DFT results

With PET-OMat-S (machine-learned potential), we obtain for Sc3Pd2Cu in P4/mmm a shear modulus (VRH average) of 33.11 GPa, an E_VRH of 89.46 GPa, a stiffness matrix element C11 of 128.8 GPa, a stiffness matrix element C12 of 88.22 GPa, a stiffness matrix element C13 of 84.78 GPa and a stiffness matrix element C33 of 127.5 GPa.
With PBEsol, we obtain for ytterbium(II) chloride in Pnnm (remark: 4f levels left out) a shear modulus (VRH average) of 14.83 GPa, an E_VRH of 37.64 GPa, a polycrystalline Poisson's ratio ν (Hill average) of 0.269, a polycrystalline longitudinal elastic wave velocity vl of 3.007 km/s and a transverse elastic wave velocity in the polycrystal of 1.690 km/s.